Calculated properties

With r2SCAN meta-GGA, we obtain for Tb$_{4}$Rh$_{7}$Sb$_{6}$ (space group No. 229) a 5p orbital population per Sb atom (occupied states) of 3.4 and a mean energy of the filled antimony 5p states measured from the Fermi level of -4.15 eV.
Calculations on Zr$_{5}$Sn (space group No. 189) with r2SCAN meta-GGA yield a 4d orbital population per Zr atom (occupied states) of 3.1, a mean energy of the filled zirconium 4d states measured from the Fermi level of -1.54 eV, a 5s orbital population per Sn atom (occupied states) of 1.3, a mean energy of the filled tin 5s states measured from the Fermi level of -8.19 eV, a 5p orbital population per Sn atom (occupied states) of 3.0 and a mean energy of the filled tin 5p states measured from the Fermi level of -3.06 eV.
With r2SCAN+rVV10, we obtain for C$_{4}$H$_{12}$N$_{4}$O$_{6}$ (space group No. 15) a 2p orbital population per N atom (occupied states) of 2.7 and a normalized first moment of the occupied N 2p projected density of states about the VBM of -7.29 eV.
With r2SCAN+rVV10, we obtain for C$_{30}$H$_{24}$F$_{6}$N$_{8}$O$_{8}$S$_{2}$Zn (space group No. 2) a 2p orbital population per F atom (occupied states) of 5.1 and a normalized first moment of the occupied F 2p projected density of states about the VBM of -6.63 eV.
With r2SCAN meta-GGA, we obtain for Sr6Ga2RuO12 (space group C2/m) a 2p orbital population per O atom (occupied states) of 5.1 and a normalized first moment of the occupied O 2p projected density of states about the VBM of -1.95 eV.
With r2SCAN meta-GGA, we obtain for La$_{2}$ZnAl (space group No. 25) a 5d orbital population per La atom (occupied states) of 2.5, a mean energy of the filled lanthanum 5d states measured from the Fermi level of -1.70 eV, a 4f orbital population per La atom (occupied states) of 0.2, a mean energy of the filled lanthanum 4f states measured from the Fermi level of -0.93 eV, a 3d orbital population per Zn atom (occupied states) of 9.9 and a mean energy of the filled zinc 3d states measured from the Fermi level of -7.07 eV.
With r2SCAN meta-GGA, we obtain for Zr$_{3}$Ir$_{4}$Ge$_{2}$Si$_{2}$ (space group No. 71) a 4p orbital population per Ge atom (occupied states) of 3.0, a mean energy of the filled germanium 4p states measured from the Fermi level of -3.80 eV, a 3p orbital population per Si atom (occupied states) of 2.9 and a mean energy of the filled silicon 3p states measured from the Fermi level of -4.74 eV.
Calculations on Ba$_{3}$InRuIrO$_{9}$ (space group No. 186) with r2SCAN meta-GGA yield a 5p orbital population per Ba atom (occupied states) of 5.9, a normalized first moment of the occupied Ba 5p projected density of states about the VBM of -11.95 eV, a 5s orbital population per In atom (occupied states) of 0.5, a normalized first moment of the occupied In 5s projected density of states about the VBM of -7.27 eV, a 5p orbital population per In atom (occupied states) of 0.7 and a normalized first moment of the occupied In 5p projected density of states about the VBM of -5.03 eV.
With r2SCAN meta-GGA, we obtain for SrY (space group No. 129) a 4d orbital population per Y atom (occupied states) of 2.1.
Calculations on Hf9In2Ga (space group P4/mmm) with r2SCAN meta-GGA yield a 5d orbital population per Hf atom (occupied states) of 3.1, a mean energy of the filled hafnium 5d states measured from the Fermi level of -1.66 eV, a 5s orbital population per In atom (occupied states) of 1.0, a mean energy of the filled indium 5s states measured from the Fermi level of -6.60 eV, a 5p orbital population per In atom (occupied states) of 2.5 and a mean energy of the filled indium 5p states measured from the Fermi level of -2.78 eV.
Calculations on K$_{3}$Cu$_{8}$Te$_{2}$S$_{4}$ (space group No. 12) with r2SCAN meta-GGA yield a 5p orbital population per Te atom (occupied states) of 4.8, a mean energy of the filled tellurium 5p states measured from the Fermi level of -3.46 eV, a 3p orbital population per S atom (occupied states) of 5.1 and a mean energy of the filled sulfur 3p states measured from the Fermi level of -3.82 eV.
Calculations on TbPtGe2 (space group Immm) with r2SCAN meta-GGA yield a 5d orbital population per Tb atom (occupied states) of 2.2, a mean energy of the filled terbium 5d states measured from the Fermi level of -3.08 eV, a 5d orbital population per Pt atom (occupied states) of 8.9, a mean energy of the filled platinum 5d states measured from the Fermi level of -4.42 eV, a 4s orbital population per Ge atom (occupied states) of 1.4 and a mean energy of the filled germanium 4s states measured from the Fermi level of -9.25 eV.
Calculations on EuLu2F8 (space group C2/m) with r2SCAN meta-GGA yield a 4f orbital population per Lu atom (occupied states) of 14, a normalized first moment of the occupied Lu 4f projected density of states about the VBM of -6.18 eV, a 2p orbital population per F atom (occupied states) of 5.6 and a normalized first moment of the occupied F 2p projected density of states about the VBM of -7.91 eV.
With r2SCAN meta-GGA, we obtain for Sc11Si10 (space group I4/mmm) a 3d orbital population per Sc atom (occupied states) of 1.9, a mean energy of the filled scandium 3d states measured from the Fermi level of -2.00 eV, a 3p orbital population per Si atom (occupied states) of 3.2 and a mean energy of the filled silicon 3p states measured from the Fermi level of -2.76 eV.
With r2SCAN meta-GGA, we obtain for Ca$_{2}$Pt$_{2}$Ga$_{3}$Ge (space group No. 8) a 4s orbital population per Ge atom (occupied states) of 1.5, a mean energy of the filled germanium 4s states measured from the Fermi level of -8.72 eV, a 4p orbital population per Ge atom (occupied states) of 3.1 and a mean energy of the filled germanium 4p states measured from the Fermi level of -3.30 eV.
Calculations on LiTaTe$_{3}$O$_{12}$ (space group No. 1) with r2SCAN meta-GGA yield a 2p orbital population per O atom (occupied states) of 5.0 and a normalized first moment of the occupied O 2p projected density of states about the VBM of -2.26 eV.
Calculations on Ho2CdS4 (space group Fd-3m) with r2SCAN+rVV10 yield a 5d orbital population per Ho atom (occupied states) of 1.8, a 4d orbital population per Cd atom (occupied states) of 10, a normalized first moment of the occupied Cd 4d projected density of states about the VBM of -7.55 eV, a 3p orbital population per S atom (occupied states) of 4.9 and a normalized first moment of the occupied S 3p projected density of states about the VBM of -1.75 eV.
With r2SCAN+rVV10, we obtain for USb$_{2}$O$_{6}$ (space group No. 12) a 5p orbital population per Sb atom (occupied states) of 1.5, a normalized first moment of the occupied Sb 5p projected density of states about the VBM of -3.82 eV, a 2p orbital population per O atom (occupied states) of 4.7 and a normalized first moment of the occupied O 2p projected density of states about the VBM of -3.42 eV.
With r2SCAN meta-GGA, we obtain for La$_{3}$Ni$_{2}$Ge$_{4}$ (space group No. 12) a 4s orbital population per Ge atom (occupied states) of 1.4, a mean energy of the filled germanium 4s states measured from the Fermi level of -8.43 eV, a 4p orbital population per Ge atom (occupied states) of 3.0 and a mean energy of the filled germanium 4p states measured from the Fermi level of -2.44 eV.
With r2SCAN+rVV10, we obtain for Fr2TlBiCl6 (space group P21/c) a 3p orbital population per Cl atom (occupied states) of 5.6 and a normalized first moment of the occupied Cl 3p projected density of states about the VBM of -2.68 eV.
With r2SCAN meta-GGA, we obtain for CoPt2 (space group Immm) a 3d orbital population per Co atom (occupied states) of 7.6, a mean energy of the filled cobalt 3d states measured from the Fermi level of -2.70 eV, a 5d orbital population per Pt atom (occupied states) of 9.0 and a mean energy of the filled platinum 5d states measured from the Fermi level of -3.57 eV.
With r2SCAN meta-GGA, we obtain for PbCl2-type ThS2 (space group Pnma) a 6d orbital population per Th atom (occupied states) of 2.2, a 5f orbital population per Th atom (occupied states) of 0.6, a normalized first moment of the occupied Th 5f projected density of states about the VBM of -1.94 eV, a 3p orbital population per S atom (occupied states) of 4.5 and a normalized first moment of the occupied S 3p projected density of states about the VBM of -2.42 eV.
With r2SCAN+rVV10, we obtain for In(IO$_{3}$)$_{2}$(OH)·H$_{2}$O (space group No. 2) a 5p orbital population per I atom (occupied states) of 2.2, a normalized first moment of the occupied I 5p projected density of states about the VBM of -4.87 eV, a 2p orbital population per O atom (occupied states) of 4.9 and a normalized first moment of the occupied O 2p projected density of states about the VBM of -2.32 eV.
Calculations on TiMoGe (space group No. 62) with r2SCAN meta-GGA yield a 3d orbital population per Ti atom (occupied states) of 2.9, a mean energy of the filled titanium 3d states measured from the Fermi level of -2.03 eV, a 4d orbital population per Mo atom (occupied states) of 5.4, a mean energy of the filled molybdenum 4d states measured from the Fermi level of -2.76 eV, a 4s orbital population per Ge atom (occupied states) of 1.3 and a mean energy of the filled germanium 4s states measured from the Fermi level of -9.80 eV.